DFT results

[HSE06] Ba₂CrTaO₆ [Fm3̄m] (remark: not the ground state): conventional cell volume (40 atoms) = 519.5 Å³
[MS-PBEl] Au₂Ag₃ [P2/m]: volume of the conventional unit cell (10 atoms) = 170.7 Å³, volume per atom = 17.07 Å³